- As8 Ba8 Ca1 F8 Zn7 in No. 119: DFT-PBEsol unit-cell volume (Z = 2) 1364 Å³
- MgLa2C2 in I4/mmm: PET-OMAD-S (machine-learned potential) cell volume V 209.1 Å³, number of formula units Z 2
- Hg1 Pb1 S1 in No. 156: r2SCAN+rVV10 unit cell volume (Z = 1) 83.84 Å³
- MoPt2Cd in P4/mmm: hybrid DFT (HSE06) volume of the conventional unit cell (Z = 1) 63.78 Å³
- Mo2Al in I4/mmm: r2SCAN-L volume of the unit cell (Z = 2) 93.08 Å³
- molybdenum dinitride (MoN<sub>2</sub>) in No. 194: DFT (LDA) unit-cell volume 55.37 Å³, number of atoms in the cell 6
- BaSrLaRuO6 in R3: DFT (LDA) (remark: not the ground state) unit cell volume (hexagonal axes) 436.5 Å³, number of formula units Z 3, volume per atom 14.55 Å³
- Ce2Mg17Ru4 in I-42m: DFT (r2SCAN) cell volume (46 atoms) 970.1 Å³, volume per atom 21.09 Å³
- Eu2 Ge2 Ru2 Sm1 in No. 57: PBE+U volume of the unit cell 645.4 Å³, number of atoms in the cell 28, volume per atom 23.05 Å³
- Li3SmAt6 in C2/m: r2SCAN+rVV10 unit-cell volume (Z = 2) 731.8 Å³
- V2GaC in P63/mmc: r2SCAN+SOC unit-cell volume 94.24 Å³, number of atoms in the cell 8
- Ge3 Os2 Ta4 in No. 46: DFT (r2SCAN) unit cell volume (36 atoms) 568.8 Å³
- Fe1 Na1 O3 in No. 148: DFT (r2SCAN) unit-cell volume (hexagonal axes, 30 atoms) 326.8 Å³
- Re3Ni7 in C2/m: DFT (r2SCAN) unit cell volume 235.0 Å³, number of atoms in the cell 20, volume per atom 11.75 Å³
- Lu1 N3 O2 P2 in No. 14: DFT (r2SCAN) cell volume V 354.9 Å³, number of formula units Z 4
- Cu2 Mg1 O3 in No. 156: DFT-PBEsol volume of the conventional unit cell 136.6 Å³, number of formula units Z 2
- Si2As2O in Cmc21: MACE-MPA-0 (machine-learned potential) unit cell volume (Z = 4) 424.2 Å³, volume per atom 21.21 Å³
- TiV2 in Fd-3m: hybrid DFT (HSE06) cell volume V (Z = 8) 349.7 Å³
- Al3 Ga1 P3 Sb1 in No. 160: GFN1-xTB (tight binding) unit-cell volume (hexagonal axes) 539.5 Å³, number of formula units Z 3
- In5GaP3Sb3 in Pmm2: DFT (r2SCAN) volume of the unit cell (Z = 1) 350.3 Å³
- ZnAsP in I212121: DFT (r2SCAN) volume of the unit cell (Z = 4) 239.2 Å³
- Cu2 Si1 Sr1 Te4 in No. 23: r2SCAN+D4 unit cell volume (16 atoms) 462.5 Å³
- As2 Au5 Nd1 in No. 11: DFT (r2SCAN) cell volume 314.7 Å³, number of atoms in the cell 16
- ordered Sn<sub>0.5</sub>Ge<sub>0.5</sub>O in No. 129: rev-vdW-DF2 unit cell volume (8 atoms) 128.3 Å³, volume per atom 16.04 Å³